DFT results

r2SCAN+rVV10 predicts that La4GeSe3 [I4/mmm, No. 139] has an ε″ (interband, 3 eV) of 5.3 and an ε″ (interband, 5 eV) of 7.8.
r2SCAN gives alpha-Mn-type Mo5Re24 an ε″ (interband, 0.5 eV) of 107, an ε″ (interband, 0.75 eV) of 74, an ε″ (interband, 1 eV) of 72, an ε″ (interband, 1.25 eV) of 55, an ε″ (interband, 1.5 eV) of 42 and an ε″ (interband, 2 eV) of 37.
r2SCAN predicts that Sc2RuGe2 [C2/m] has an ε″ (interband, 3 eV) of 15 and an ε″ (interband, 5 eV) of 9.5.
r2SCAN gives Sc3AlC3 [Pmma] an ε″ (interband, 3 eV) of 9.7 and an ε″ (interband, 5 eV) of 7.2.
r2SCAN+rVV10 gives La3PTe2 [P-3m1, No. 164] an ε″ (interband, 0.5 eV) of 18, an ε″ (interband, 0.75 eV) of 4.2, an ε″ (interband, 1 eV) of 2.0, an ε″ (interband, 1.25 eV) of 1.4, an ε″ (interband, 1.5 eV) of 1.8 and an ε″ (interband, 2 eV) of 1.9.
r2SCAN predicts that CaRh2Ga2 [P4/mbm, No. 127] has an ε″ (interband, 0.5 eV) of 26, an ε″ (interband, 0.75 eV) of 26, an ε″ (interband, 1 eV) of 21, an ε″ (interband, 1.25 eV) of 13, an ε″ (interband, 1.5 eV) of 17 and an ε″ (interband, 2 eV) of 16.
r2SCAN gives BaSrAu2In2 [P-3m1, No. 164] an ε″ (interband, 0.5 eV) of 24, an ε″ (interband, 0.75 eV) of 31, an ε″ (interband, 1 eV) of 21, an ε″ (interband, 1.25 eV) of 22, an ε″ (interband, 1.5 eV) of 20 and an ε″ (interband, 2 eV) of 12.
r2SCAN predicts that Sc4MgSnC2 [P-6m2, No. 187] has an ε″ (interband, 0.5 eV) of 54, an ε″ (interband, 0.75 eV) of 46, an ε″ (interband, 1 eV) of 24, an ε″ (interband, 1.25 eV) of 20, an ε″ (interband, 1.5 eV) of 16 and an ε″ (interband, 2 eV) of 13.
r2SCAN gives Ti4RuZn3 [P4/mmm, No. 123] an ε″ (interband, 3 eV) of 16 and an ε″ (interband, 5 eV) of 6.6.
r2SCAN gives Y4SiCBi [Cmcm, No. 63] an ε″ (interband, 3 eV) of 12 and an ε″ (interband, 5 eV) of 9.0.
r2SCAN predicts that Hf2NbSn [P4/mmm, No. 123] has an ε″ (interband, 0.5 eV) of 39, an ε″ (interband, 0.75 eV) of 35, an ε″ (interband, 1 eV) of 40, an ε″ (interband, 1.25 eV) of 30, an ε″ (interband, 1.5 eV) of 24 and an ε″ (interband, 2 eV) of 20.
r2SCAN predicts that Pt2AuZn [R-3m] has an ε″ (interband, 3 eV) of 11 and an ε″ (interband, 5 eV) of 6.7.
r2SCAN predicts that Y5Mo2C7 [Cmmm, No. 65] has an ε″ (interband, 0.5 eV) of 22, an ε″ (interband, 0.75 eV) of 15, an ε″ (interband, 1 eV) of 19, an ε″ (interband, 1.25 eV) of 16, an ε″ (interband, 1.5 eV) of 13 and an ε″ (interband, 2 eV) of 13.
r2SCAN gives MoNi2Ir [Pnma, No. 62] an ε″ (interband, 0.5 eV) of 91, an ε″ (interband, 0.75 eV) of 80, an ε″ (interband, 1 eV) of 58, an ε″ (interband, 1.25 eV) of 47, an ε″ (interband, 1.5 eV) of 40 and an ε″ (interband, 2 eV) of 47.
r2SCAN predicts that MoRh2Pt4 [C2/m, No. 12] has an ε″ (interband, 0.5 eV) of 167, an ε″ (interband, 0.75 eV) of 117, an ε″ (interband, 1 eV) of 94, an ε″ (interband, 1.25 eV) of 70, an ε″ (interband, 1.5 eV) of 60 and an ε″ (interband, 2 eV) of 42.
r2SCAN gives TiNb2B6 [P6/mmm, No. 191] an ε″ (interband, 0.5 eV) of 47, an ε″ (interband, 0.75 eV) of 38, an ε″ (interband, 1 eV) of 28, an ε″ (interband, 1.25 eV) of 24, an ε″ (interband, 1.5 eV) of 19 and an ε″ (interband, 2 eV) of 16.
r2SCAN gives ordered Ba0.8Sr0.2Mg [P4/mmm, No. 123] an ε″ (interband, 0.5 eV) of 53, an ε″ (interband, 0.75 eV) of 36, an ε″ (interband, 1 eV) of 15, an ε″ (interband, 1.25 eV) of 9.3, an ε″ (interband, 1.5 eV) of 9.2 and an ε″ (interband, 2 eV) of 13.
r2SCAN gives ScZrAu2Ga2 [P-6m2, No. 187] an ε″ (interband, 0.5 eV) of 35, an ε″ (interband, 0.75 eV) of 47, an ε″ (interband, 1 eV) of 19, an ε″ (interband, 1.25 eV) of 14, an ε″ (interband, 1.5 eV) of 24 and an ε″ (interband, 2 eV) of 20.
r2SCAN+rVV10 predicts that Ba2TaAs3 [Cmcm] has an ε″ (interband, 3 eV) of 12 and an ε″ (interband, 5 eV) of 8.3.
r2SCAN predicts that Y6Mg5Sb [Cmmm, No. 65] has an ε″ (interband, 0.5 eV) of 35, an ε″ (interband, 0.75 eV) of 26, an ε″ (interband, 1 eV) of 26, an ε″ (interband, 1.25 eV) of 25, an ε″ (interband, 1.5 eV) of 28 and an ε″ (interband, 2 eV) of 19.
r2SCAN+rVV10 predicts that La4Bi4O3S8F [I-42m] has an ε″ (interband, 0.5 eV) of 20, an ε″ (interband, 0.75 eV) of 9.4, an ε″ (interband, 1 eV) of 2.1, an ε″ (interband, 1.25 eV) of 0.67, an ε″ (interband, 1.5 eV) of 0.38 and an ε″ (interband, 2 eV) of 8.5.
r2SCAN predicts that TiFeAl [Cmcm, No. 63] has an ε″ (interband, 3 eV) of 17 and an ε″ (interband, 5 eV) of 8.8.
r2SCAN gives TaNbFe [I4mm, No. 107] an ε″ (interband, 0.5 eV) of 55, an ε″ (interband, 0.75 eV) of 41, an ε″ (interband, 1 eV) of 43, an ε″ (interband, 1.25 eV) of 45, an ε″ (interband, 1.5 eV) of 40 and an ε″ (interband, 2 eV) of 29.
r2SCAN predicts that Zr6N5 [C2/m, No. 12] has an ε″ (interband, 0.5 eV) of 68, an ε″ (interband, 0.75 eV) of 51, an ε″ (interband, 1 eV) of 41, an ε″ (interband, 1.25 eV) of 41, an ε″ (interband, 1.5 eV) of 37 and an ε″ (interband, 2 eV) of 23.
r2SCAN predicts that Zr5Ni [P4/mmm, No. 123] has an ε″ (interband, 0.5 eV) of 120, an ε″ (interband, 0.75 eV) of 78, an ε″ (interband, 1 eV) of 56, an ε″ (interband, 1.25 eV) of 36, an ε″ (interband, 1.5 eV) of 28 and an ε″ (interband, 2 eV) of 19.
r2SCAN+rVV10 predicts that RbAuTe [P6_3/mmc, No. 194] has an ε″ (interband, 0.5 eV) of 14, an ε″ (interband, 0.75 eV) of 8.0, an ε″ (interband, 1 eV) of 5.7, an ε″ (interband, 1.25 eV) of 4.6, an ε″ (interband, 1.5 eV) of 4.0 and an ε″ (interband, 2 eV) of 3.4.
r2SCAN predicts that La6RhIr [P-31c, No. 163] has an ε″ (interband, 0.5 eV) of 64, an ε″ (interband, 0.75 eV) of 48, an ε″ (interband, 1 eV) of 39, an ε″ (interband, 1.25 eV) of 31, an ε″ (interband, 1.5 eV) of 25 and an ε″ (interband, 2 eV) of 15.
r2SCAN predicts that Rh12Ir3Pt [P4/mmm] has an ε″ (interband, 0.5 eV) of 135, an ε″ (interband, 0.75 eV) of 73, an ε″ (interband, 1 eV) of 57, an ε″ (interband, 1.25 eV) of 50, an ε″ (interband, 1.5 eV) of 47 and an ε″ (interband, 2 eV) of 33.
r2SCAN predicts that Sr2CuGeSi2 [Fmmm] has an ε″ (interband, 3 eV) of 12 and an ε″ (interband, 5 eV) of 7.2.
r2SCAN predicts that CaPd4Bi [F-43m, No. 216] has an ε″ (interband, 0.5 eV) of 122, an ε″ (interband, 0.75 eV) of 48, an ε″ (interband, 1 eV) of 26, an ε″ (interband, 1.25 eV) of 22, an ε″ (interband, 1.5 eV) of 21 and an ε″ (interband, 2 eV) of 25.
r2SCAN gives ZrIrAl [Pnma, No. 62] an ε″ (interband, 0.5 eV) of 40, an ε″ (interband, 0.75 eV) of 53, an ε″ (interband, 1 eV) of 45, an ε″ (interband, 1.25 eV) of 31, an ε″ (interband, 1.5 eV) of 25 and an ε″ (interband, 2 eV) of 18.
r2SCAN predicts that La6RuRhPt2 [R3, No. 146] has an ε″ (interband, 0.5 eV) of 50, an ε″ (interband, 0.75 eV) of 38, an ε″ (interband, 1 eV) of 33, an ε″ (interband, 1.25 eV) of 30, an ε″ (interband, 1.5 eV) of 24 and an ε″ (interband, 2 eV) of 16.